Computed values

Crystal & Symmetry & Method & Result \\
\hline
NbZr3C2N2 & R-3m & r2SCAN & energy above the hull (EAH) 6 meV per atom; cohesive energy of the solid 7.45 eV/atom; total DOS at the Fermi energy 0.30 per eV per atom; γ_bare 5.60 mJ/(mol K²); calculated density 7.18 g/cm^3 \\
IrNi2Fe & Pmmn & r2SCAN & energy above the hull (EAH) 25 meV per atom; cohesive energy of the solid 5.37 eV/atom; total DOS at the Fermi energy 0.38 per eV per atom; γ_bare 3.60 mJ/(mol K²); calculated density 12.69 g/cm^3; formation enthalpy with spin-orbit coupling -0.102 eV/atom \\
La4YTe5 & I4/mmm & r2SCAN+rVV10 & energy above the hull (EAH) 20 meV per atom; cohesive energy of the solid 5.15 eV/atom; total DOS at the Fermi energy 0.65 per eV per atom; γ_bare 15.2 mJ/(mol K²); calculated density 6.49 g/cm^3; formation enthalpy with spin-orbit coupling -1.763 eV/atom \\
Pt2YGe & Cmcm & r2SCAN & energy above the hull (EAH) 9 meV per atom; cohesive energy of the solid 5.93 eV/atom; total DOS at the Fermi energy 0.32 per eV per atom; γ_bare 3.08 mJ/(mol K²); calculated density 12.71 g/cm^3; formation enthalpy with spin-orbit coupling -1.062 eV/atom \\
Al2Pd2NiMnTi2 & P-4m2 & r2SCAN & energy above the hull (EAH) 48 meV per atom; cohesive energy of the solid 4.66 eV/atom; total DOS at the Fermi energy 0.46 per eV per atom; γ_bare 8.72 mJ/(mol K²); calculated density 7.22 g/cm^3 \\
CuNiZr & I4mm & r2SCAN & energy above the hull (EAH) 72 meV per atom; cohesive energy of the solid 5.02 eV/atom; total DOS at the Fermi energy 0.42 per eV per atom; γ_bare 2.97 mJ/(mol K²); calculated density 8.01 g/cm^3 \\
PtPd3Fe4 & Pmma & r2SCAN & energy above the hull (EAH) 28 meV per atom; cohesive energy of the solid 4.74 eV/atom; total DOS at the Fermi energy 0.68 per eV per atom; γ_bare 12.72 mJ/(mol K²); calculated density 11.13 g/cm^3; formation enthalpy with spin-orbit coupling -0.157 eV/atom \\
Ba2CrThTe7 & Pnma & r2SCAN+rVV10 & energy above the hull (EAH) 5 meV per atom; cohesive energy of the solid 4.21 eV/atom; total DOS at the Fermi energy 0.09 per eV per atom; γ_bare 2.4 mJ/(mol K²); calculated density 6.47 g/cm^3; formation enthalpy with spin-orbit coupling -1.294 eV/atom \\